Computed values

At the GGA-PBEsol level, chalcostibite copper antimony disulfide in Pnma (under uniaxial strain of -1.6% in the [010] direction) shows an E<sub>strain</sub> of 1.388 meV per atom and a σ (uniaxial, tension positive) of -1.396 GPa.
According to r2SCAN meta-GGA, Cu<sub>3</sub>Mg<sub>3</sub>Rh<sub>2</sub> in Pmmm has a Rh 4d projected DOS at the Fermi level (states/eV per Rh atom) of 0.38 and a Cu 3d projected DOS at the Fermi level (states/eV per Cu atom) of 0.066.
According to r2SCAN meta-GGA, Ge<sub>3</sub>La<sub>2</sub>PPt<sub>4</sub> in P-4m2 has an imaginary part of the dielectric constant due to interband transitions at 3 eV of 9.9 and an imaginary part of the dielectric constant due to interband transitions at 5 eV of 8.5.
According to GGA-PBEsol, Zr4CN3 in R-3m (at 6 GPa) has a mean density of states in a window of roughly ±0.2 eV centred on E<sub>F</sub> of 0.292 states/eV per atom.
According to HSE06 hybrid DFT, Co<sub>i</sub> in tungstenite (tungsten disulfide) in P6<sub>3</sub>/mmc (remark: further charges may be stable) has a mean phonon energy E<sub>ph</sub> for capture of a hole by the 0 charge state of 42 meV and a PL FWHM (300 K, hole capture, initial charge 0) of 0.33 eV.
According to r2SCAN+rVV10, amorphous Sb40Se32Te28 (remark: a learned potential made the glass) has a mass density of 5.531 g/cc, a modulus of elasticity of 19.5 GPa, an average atomic coordination of 2.58, a mean bond distance of 2.763 Å and a formation energy of -0.103 eV per atom.
According to r2SCAN+rVV10, Cl<sub>7</sub>Cs<sub>3</sub>In<sub>2</sub> in I4/mmm has a reflectance (λ = 450 nm) of 6 %, a reflectance (λ = 550 nm) of 3 %, a reflectance (λ = 633 nm) of 2 % and a reflectance (λ = 650 nm) of 2 %.
At the r2SCAN+rVV10 level, sodium octahydrotriborate in Pmmn shows a mean net atomic charge of Na from Bader analysis of 0.90 e, a mean net atomic charge of B from Bader analysis of 1.40 e and a mean net atomic charge of H from Bader analysis of -0.64 e.
According to DFT-LDA, the F<sub>6</sub>NaRe(001) surface in Fm-3m (4.2-Å-thick slab) has a vacuum work function of 5.7 eV.
According to r2SCAN meta-GGA, CaRhP in P213 has a ΔH<sub>f</sub> of -1.2 eV per atom.
At the rVV10 level, PdSe<sub>3</sub>Sn in C2/m shows a calculated band gap E<sub>g</sub> of 0.4 eV.
According to r2SCAN+rVV10, Sr2ZnBiAs in Cmc21 (at 300 K) has a median speed of the phonons responsible for heat conduction along the easiest heat-flow direction of 1.2 km s⁻¹ and a median relaxation time of heat-carrying phonons along the highest-κ direction of 9.2 ps.
According to r2SCAN+rVV10, NaCl-type holmium polonide has an absorption cross section per unit volume of a small sphere in water from 400 to 700 nm of 24 μm²/μm³ and an absorption cross section per unit volume of a small sphere in water from 700 to 1350 nm of 15 μm²/μm³.
At the r2SCAN+rVV10 level, the Te<sub>3</sub>TiZr(10-1) surface in P2<sub>1</sub>/m shows an E<sub>surf</sub> of 0.3 J/m².
According to r2SCAN+rVV10, BaBiNa<sub>3</sub>Sb<sub>2</sub>Sr<sub>2</sub> in Amm2 has an electron effective mass along [100] of 0.14 m_0, an effective mass of electrons along the crystallographic c axis of 0.89 m_0 and a conduction-band effective mass along b of 1.2 m_0.
At the r2SCAN+rVV10 level, the As<sub>4</sub>Ga<sub>2</sub>Sr<sub>3</sub>(110) surface in C2/c (outermost layer As, subsurface Ga, from the bulk band edges) shows a valence band maximum below the vacuum level of 3.6 eV.
At the AM05 level, BiGa<sub>3</sub>Te<sub>2</sub> in I4/mmm shows a ΔH<sub>f</sub> of -0.1 eV per atom.
According to r2SCAN meta-GGA, CCl<sub>2</sub>N<sub>2</sub>SrYb in Cm has a ΔH<sub>f</sub> of -1.8 eV per atom.
At the r2SCAN meta-GGA level, the Cr<sub>2</sub>O<sub>6</sub>Pd(10-1) surface in P2/m shows a vacuum work function of 6.7 eV.
According to r2SCAN meta-GGA, Al<sub>2</sub>Ni<sub>9</sub>V in P4/mmm has an average Bader volume of V of 8.9 Å3, an average Bader volume of Ni of 12.4 Å3 and an average Bader volume of Al of 5.1 Å3.
At the r2SCAN meta-GGA level, strontium oxide in P6<sub>3</sub>/mmc shows an electron effective mass in the ab plane of 0.38 m_0 and an effective mass of electrons along the crystallographic c axis of 0.53 m_0. Measurements on SrO (Fm-3m) find an electron mass of 0.77 m_e (polaron, Hall mobility).
According to r2SCAN meta-GGA, F<sub>3</sub>Ga<sub>2</sub>O<sub>9</sub>P<sub>3</sub> in P6<sub>3</sub>/m has a shear modulus of elasticity of 30.7 GPa, a modulus of elasticity of 71.0 GPa, a Poisson's ratio of 0.16, a ρ of 3.37 g/cc, a bulk modulus under hydrostatic loading of 29.9 GPa and a universal anisotropy factor A<sub>U</sub> of 1.2.
According to r2SCAN meta-GGA, CNb<sub>10</sub>Si<sub>6</sub> in P-31m has a centroid of the Nb-projected phonon DOS of 195 cm^-1, a centroid of the Si-projected phonon DOS of 326 cm^-1 and a centroid of the C-projected phonon DOS of 546 cm^-1.
At the r2SCAN meta-GGA level, AgAlCaGa<sub>2</sub> in I-4m2 shows an electric field gradient (EFG) V<sub>zz</sub> at calcium nuclei of 0.86 ×10²¹ V/m², a quadrupole asymmetry parameter for calcium of 0.00, a magnitude of e²qQ/h at the Ca site of 0.848 MHz, a position of the highest-frequency peak in the calcium NQR spectrum of 0.182 MHz, an electric field gradient (EFG) V<sub>zz</sub> at silver nuclei of -1.97 ×10²¹ V/m² and a quadrupole asymmetry parameter for silver of 0.00.